We ran r2SCAN+rVV10 with HSE06 band edges on a vacant Sb site in InSbSe (#8) (lattice site 2a (0.68 0 0.56), growth environment most favourable for its incorporation) and found that its ΔE_f(q = +1) with the Fermi energy at the VBM is 1.36 eV, its ΔE_f(q = 0) with the Fermi energy at the VBM is 1.48 eV and its ΔE_f(q = -1) with the Fermi energy at the VBM is 2.43 eV.
We ran r2SCAN+rVV10 with HSE06 band edges on H vacancy in C6H3N2SBr (P-1) (site 2i at 0.16 0.39 0.13, in equilibrium with the phases into which the crystal would decompose) (remark: further charges may be stable) and found that its ΔE_f(q = +1) with the Fermi energy at the VBM is 2.34 eV, its ΔE_f(q = 0) with the Fermi energy at the VBM is 1.80 eV and its ΔE_f(q = -1) with the Fermi energy at the VBM is 4.82 eV.
When Cl on O's site in ZnAl2O4 spinel (Fd-3m) (in the growth that favours it most) is calculated with r2SCAN with HSE06 band edges (remark: further charges may be stable), the ΔE_f(q = +1) with the Fermi energy at the VBM is -0.81 eV.
When Ge on Li's site in LiGeBO4 (I-4) (in the growth that favours it most) is calculated with r2SCAN with HSE06 band edges (remark: further charges may be stable), the ΔE_f(q = +3) with the Fermi energy at the VBM is -5.52 eV, the ΔE_f(q = +2) with the Fermi energy at the VBM is -3.25 eV, the ΔE_f(q = +1) with the Fermi energy at the VBM is -1.04 eV, the ΔE_f(q = 0) with the Fermi energy at the VBM is 4.39 eV and the ΔE_f(q = -1) with the Fermi energy at the VBM is 8.55 eV.